Computed values

Within r²SCAN, monoclinic La$_2$GeRuO$_8$ in #5 is found to have a La 5d orbital occupancy per atom of 1.1, an occupied La 5d band center relative to the valence band maximum of -3.53 eV, a La 4f orbital occupancy per atom of 0.2, an occupied La 4f band center relative to the valence band maximum of -2.54 eV, a Ge 4s orbital occupancy per atom of 0.6 and an occupied Ge 4s band center relative to the valence band maximum of -7.12 eV.
Within r2SCAN+U, triclinic MnFe$_2$Ti$_3$(PO$_4$)$_6$ in #1 is found to have a P 3p orbital occupancy per atom of 1.0, an occupied P 3p band center relative to the valence band maximum of -7.13 eV, an O 2p orbital occupancy per atom of 5.0 and an occupied O 2p band center relative to the valence band maximum of -4.91 eV.
Within r²SCAN, tetragonal lanthanum osmium oxide (La$_2$OsO$_5$) in #87 is found to have a La 5d orbital occupancy per atom of 1.1, an occupied La 5d band center relative to the valence band maximum of -3.66 eV, a La 4f orbital occupancy per atom of 0.2, an occupied La 4f band center relative to the valence band maximum of -2.57 eV, an Os 5d orbital occupancy per atom of 5.6 and an occupied Os 5d band center relative to the valence band maximum of -5.08 eV.
Within r²SCAN, monoclinic zinc indium gallium oxide (Zn$_3$InGaO$_6$) in #8 is found to have a Ga 4s orbital occupancy per atom of 0.5, an occupied Ga 4s band center relative to the valence band maximum of -6.50 eV, a Ga 4p orbital occupancy per atom of 0.8, an occupied Ga 4p band center relative to the valence band maximum of -4.52 eV, an O 2p orbital occupancy per atom of 5.2 and an occupied O 2p band center relative to the valence band maximum of -2.94 eV.
rhombohedral Mg$_4$Pd$_5$Sn$_6$ intermetallic in #160 was studied in r²SCAN, where its Pd 4d orbital occupancy per atom equals 9.4, its barycentre of the filled part of the Pd 4d band referenced to the Fermi energy equals -3.55 eV, its Sn 5s orbital occupancy per atom equals 1.5, its barycentre of the filled part of the Sn 5s band referenced to the Fermi energy equals -7.39 eV, its Sn 5p orbital occupancy per atom equals 2.9 and its barycentre of the filled part of the Sn 5p band referenced to the Fermi energy equals -2.87 eV.
monoclinic barium lanthanum aluminum phosphide (Ba$_2$LaAl$_2$P$_4$) in #12 was studied in r2SCAN+rVV10, where its Ba 5p orbital occupancy per atom equals 6.0, its barycentre of the filled part of the Ba 5p band referenced to the Fermi energy equals -14.66 eV, its La 5d orbital occupancy per atom equals 2.1, its La 4f orbital occupancy per atom equals 0.2, its barycentre of the filled part of the La 4f band referenced to the Fermi energy equals -2.60 eV and its Al 3p orbital occupancy per atom equals 1.9.
cubic lithium thallium antimonide (Li$_2$TlSb) in #225 was studied in r²SCAN, where its Tl 6s orbital occupancy per atom equals 1.8, its occupied Tl 6s band center relative to the valence band maximum equals -5.91 eV, its Tl 6p orbital occupancy per atom equals 1.8, its Sb 5s orbital occupancy per atom equals 1.7, its occupied Sb 5s band center relative to the valence band maximum equals -8.81 eV and its Sb 5p orbital occupancy per atom equals 4.0.
Within r2SCAN+rVV10, monoclinic BS$_2$F$_3$ in #15 is found to have a B 2p orbital occupancy per atom of 0.8, an occupied B 2p band center relative to the valence band maximum of -8.42 eV, a S 3p orbital occupancy per atom of 3.8, an occupied S 3p band center relative to the valence band maximum of -3.39 eV, a F 2p orbital occupancy per atom of 5.5 and an occupied F 2p band center relative to the valence band maximum of -7.00 eV.
orthorhombic Zr$_2$Rh$_3$Pt$_3$ intermetallic in #47 was studied in r²SCAN, where its Zr 4d orbital occupancy per atom equals 2.9, its barycentre of the filled part of the Zr 4d band referenced to the Fermi energy equals -3.26 eV, its Rh 4d orbital occupancy per atom equals 8.3, its barycentre of the filled part of the Rh 4d band referenced to the Fermi energy equals -2.60 eV, its Pt 5d orbital occupancy per atom equals 8.9 and its barycentre of the filled part of the Pt 5d band referenced to the Fermi energy equals -3.76 eV.
Zn2In2Sn in P4/mbm was studied in r²SCAN, where its Sn 5s orbital occupancy per atom equals 1.6, its barycentre of the filled part of the Sn 5s band referenced to the Fermi energy equals -6.82 eV, its Sn 5p orbital occupancy per atom equals 2.7 and its barycentre of the filled part of the Sn 5p band referenced to the Fermi energy equals -3.26 eV.
monoclinic cesium yttrium tin telluride (CsYSnTe$_3$) in #11 was studied in r2SCAN+rVV10, where its Cs 5p orbital occupancy per atom equals 6.0, its occupied Cs 5p band center relative to the valence band maximum equals -8.93 eV, its Y 4d orbital occupancy per atom equals 1.8, its Sn 5s orbital occupancy per atom equals 1.7, its occupied Sn 5s band center relative to the valence band maximum equals -6.48 eV and its Sn 5p orbital occupancy per atom equals 2.2.
Within r²SCAN, trigonal silver aluminum fluoride (Ag$_6$AlF$_8$) in #164 is found to have an Ag 4d orbital occupancy per atom of 9.9, a barycentre of the filled part of the Ag 4d band referenced to the Fermi energy of -3.11 eV, an Al 3p orbital occupancy per atom of 0.5, a barycentre of the filled part of the Al 3p band referenced to the Fermi energy of -6.52 eV, a F 2p orbital occupancy per atom of 5.7 and a barycentre of the filled part of the F 2p band referenced to the Fermi energy of -5.31 eV.
Within r²SCAN, tetragonal yttrium zirconium sulfide (YZrS) in #129 is found to have an Y 4d orbital occupancy per atom of 2.0, a Zr 4d orbital occupancy per atom of 3.0, a barycentre of the filled part of the Zr 4d band referenced to the Fermi energy of -1.14 eV, a S 3p orbital occupancy per atom of 4.7 and a barycentre of the filled part of the S 3p band referenced to the Fermi energy of -4.97 eV.
Within r²SCAN, tetragonal titanium vanadium zinc nitride (Ti$_2$VZnN) in #123 is found to have a Ti 3d orbital occupancy per atom of 2.9, a barycentre of the filled part of the Ti 3d band referenced to the Fermi energy of -2.15 eV, a V 3d orbital occupancy per atom of 3.9, a barycentre of the filled part of the V 3d band referenced to the Fermi energy of -1.99 eV, a Zn 3d orbital occupancy per atom of 9.9 and a barycentre of the filled part of the Zn 3d band referenced to the Fermi energy of -7.29 eV.
Within r²SCAN, monoclinic PaO(OH)Se in #11 is found to have a Pa 6d orbital occupancy per atom of 1.7, an occupied Pa 6d band center relative to the valence band maximum of -4.69 eV, a Pa 5f orbital occupancy per atom of 1.5, an occupied Pa 5f band center relative to the valence band maximum of -3.27 eV, an O 2p orbital occupancy per atom of 4.7 and an occupied O 2p band center relative to the valence band maximum of -5.01 eV.
tetragonal NiGa$_4$Al intermetallic in #140 was studied in r²SCAN, where its Al 3p orbital occupancy per atom equals 2.0 and its barycentre of the filled part of the Al 3p band referenced to the Fermi energy equals -4.89 eV.